First-principles data

According to rVV10+SOC, the (100) surface of Au6Ag2Zn3 (C2/m) (9.2 Å film) has a workfunction of 4.9 eV.